Computed values

- BaMnSe2 (P21/c): r2SCAN+rVV10 upper limit of the phonon spectrum 268 cm^-1, frequency of the uppermost LO branch as q → 0 268 cm^-1, phonon band centre 125 cm^-1, TD derived from the average phonon frequency 239 K, largest phonon DOS gap 10 cm^-1, zero-point vibrational energy 23.2 meV atom⁻¹
- Ca3Fe2PbO9 (P-3m1), on the lattice of Ba3Fe2PbO9: GGA-PBEsol magnetization M 0.4 μB/atom
- ErSiS (P3m1): r²SCAN width of the spectral range with hyperbolic behavior 0.00 eV, C*ab 25, L* 53, a* value 24, b* 3, plasma energy (minimum over polarisation directions) 1.14 eV
- (10-14) ordered Zr0.5Ti0.5N surface (R-3m): r²SCAN vacuum work function 2.4 eV
- Na2Te (Fm-3m), on the r2SCAN+rVV10 structure: G₀W₀@HSE06 calculated energy gap 4.1 eV
- Ba3Sc4O9 (R-3): r²SCAN C11 248 GPa, C12 84.8 GPa, C13 60.2 GPa, C33 279 GPa, C44 44.1 GPa, C14 -6.9 GPa
- (001) Ni2ZnSi surface (P4/mmm), no spin: r²SCAN vacuum work function 3.9 eV
- Ta3FeRu2 (Cmmm): r²SCAN 5d-projected electron count per Ta site in the occupied bands 3.9, barycentre of the filled part of the Ta 5d band referenced to the Fermi energy -3.31 eV, 3d-projected electron count per Fe site in the occupied bands 6.8, barycentre of the filled part of the Fe 3d band referenced to the Fermi energy -2.42 eV, 4d-projected electron count per Ru site in the occupied bands 7.3, barycentre of the filled part of the Ru 4d band referenced to the Fermi energy -3.68 eV
- Cu2GaSe2S (Cc): r²SCAN S NQCC (absolute value) 10.5 MHz, position of the highest-frequency peak in the sulfur NQR spectrum 5.86 MHz
- (10-1) AgAsSe surface (P2_1), Ag-terminated, with AsSe beneath: r²SCAN scalar surface stress ½ Tr f (positive if tensile) -0.3 N/m
- low quartz (silica), fluorine-on-oxygen substitution neighboring an oxygen monovacancy: HSE06 (remark: the host may rearrange around F_O(0)) binding energy Eb (F_O^{0} + V_O^{0} → (F_O-V_O)^{0}, positive means attraction) 0.67 eV
- GdLu2H3O3 (Imm2): PBEsol, at the ground state's structure estimated energy separation from the Ce³⁺ 5d state to the conduction band minimum 0.77 eV